DFT results

1. Zn₃SiAs₄ (space group Pmna): r2SCAN+rVV10 net magnetic moment μ 0.0 μ_B/atom
2. CuAlSeTe (space group I2₁2₁2₁), neutral selenium monovacancy, relative to the pure elements, supercell of 32 atoms: r2SCAN+SOC (remark: doubtful: it includes the strain energy of another functional's geometry) E_form 3.3 eV
3. MoO2 (space group Pnma), neutral Mo vacancy, Mo-rich: r2SCAN+U E_form 3.1 eV
4. Bi₅Fe₂O₁₂ (space group C2/m): r2SCAN+U average self-force constant of Bi 197 N/m, average self-force constant of Fe 224 N/m, average self-force constant of O 124 N/m
5. SrYbAl₃O₇ (space group Cmm2): r2SCAN calculated min. direct gap 1.03 eV, calculated band gap including spin-orbit coupling 0.78 eV
6. non-crystalline In₄₀O₆₀, vanadium incorporated on the indium site, mean across sites: HSE06 (remark: this method failed its lab check; a learned potential made the glass) effective U for charge state +1 0.77 eV
7. CdSb-type ZnSb, arsenic incorporated on the antimony sublattice, in the growth environment that most promotes this defect: r2SCAN with HSE06 band edges (remark: further charges may be stable) E_form (EF at midgap) 0.36 eV
8. Sc2HfCu3 (space group Cmmm): r2SCAN imaginary part of the dielectric constant due to interband transitions at 0.5 eV 68, imaginary part of the dielectric constant due to interband transitions at 0.75 eV 42, imaginary part of the dielectric constant due to interband transitions at 1 eV 22, imaginary part of the dielectric constant due to interband transitions at 1.25 eV 13, imaginary part of the dielectric constant due to interband transitions at 1.5 eV 11, imaginary part of the dielectric constant due to interband transitions at 2 eV 9.2
9. KAgHfTe₂Se (space group P2₁/m), selenium monovacancy, in the growth environment that most promotes this defect: r2SCAN+rVV10 with HSE06 band edges E_form (EF at midgap) 2.37 eV
10. Ca6In2NS (space group Fm-3m): r2SCAN+rVV10 mean net atomic charge of Ca from Bader analysis 1.34 e, mean net atomic charge of In from Bader analysis -2.18 e, mean net atomic charge of N from Bader analysis -2.08 e, mean net atomic charge of S from Bader analysis -1.64 e
11. Cu(O₂)(SeO₃) (space group P2₁2₁2₁): r2SCAN E_hull 123 meV/atom, cohesive energy per atom 3.42 eV per atom, ρ 3.63 g/cm^3
12. tetragonal scheelite BiVO₄ (space group I4₁/a), native oxygen interstitial: HSE06 (remark: further charges may be stable) (2+/0) thermodynamic transition level above the valence band edge 0.86 eV, (2+/0) thermodynamic transition level below the conduction band edge 2.42 eV, (0/2-) thermodynamic transition level above the valence band edge 1.76 eV, (0/2-) thermodynamic transition level below the conduction band edge 1.53 eV
13. Ba3MgSb2O9 (space group P63/mmc), W on Sb's site: r2SCAN with HSE06 band edges emission linewidth at 300 K for hole capture by the 0 charge state 0.72 eV
14. Ni₂IrS₄ (space group Imma): r2SCAN mean Bader basin volume V_Bader of Ni 11.2 Å3, mean Bader basin volume V_Bader of Ir 14.9 Å3, mean Bader basin volume V_Bader of S 18.3 Å3
15. CrNb₂O₆ (space group P4₂/mnm): r2SCAN+U rate of change of the band gap with pressure 6.9 meV/GPa, calculated ∂Eg/∂(ln V) -1.64 eV, calculated dE_g^dir/d ln V -1.74 eV, logarithmic derivative of the magnetic moment with respect to volume 0.19, K 237 GPa
16. ZrNbFe₄ (space group F4̄3m), double counting: fixed, bands: r2scan, kelvin: 600: r2SCAN+DMFT at 600 K with a fixed double counting, paramagnetic energy gap from paramagnetic DMFT 0.0 eV, max. long-lived local moment mz (DMFT, PM phase) 0.73 μB, largest single-axis instantaneous local moment from dynamical mean-field theory 1.95 μB
17. MgO, mobile holes (h⁺): r2SCAN + spin-orbit coupling absolute Seebeck coefficient S(T = 300 K) at doping level N = 1e+18 cm⁻³ 698 μV K⁻¹, absolute Seebeck coefficient S(T = 300 K) at doping level N = 1e+19 cm⁻³ 500 μV K⁻¹, absolute Seebeck coefficient S(T = 300 K) at doping level N = 1e+20 cm⁻³ 306 μV K⁻¹, absolute Seebeck coefficient S(T = 300 K) at doping level N = 1e+21 cm⁻³ 135 μV K⁻¹
18. Sr2Pt3ZnSb4 (space group P-4m2): r2SCAN+SOC average volume per atom 24 Å³/atom
19. ZrF4 (space group P-1), at 300 K: r2SCAN Λ_median of heat-carrying phonons 7.6 nm, median speed of heat-carrying phonons 2.9 km/s, median phonon scattering time for heat-carrying modes 2.1 ps
20. ScTa₄S₈ (space group P6₃/mmc): r2SCAN imaginary part of the dielectric constant due to interband transitions at 3 eV 7.6, imaginary part of the dielectric constant due to interband transitions at 5 eV 8.3
21. Sc₂CSb (space group R3̄m): r2SCAN unscreened intraband plasma energy 4.52 eV, minimum unscreened plasma energy over polarizations 1.42 eV, lowest plasmon energy ħω_pl 13.92 eV, −ε1/ε2 at 633 nm 0.07, solar absorptance αs (opaque) 44 %
22. non-crystalline HfO₂-La₂O₃-Al₂O₃-ZrO₂ (molar ratio 54.5:20.1:9.7:15.6): r2SCAN+rVV10 (remark: a learned potential made the glass) optical relative permittivity ε_opt 4.13, static relative permittivity 21.0
23. Ga₂AlP₃ (space group Cm), +2% biaxial (010) strain at constant perpendicular cell length: mBJ harmonic average of the effective mass of holes over crystal directions 0.380 mₑ
24. Li₂Ag₂Cl₅ (space group Ima2): r2SCAN density of states at the Fermi energy 0.49 per eV per atom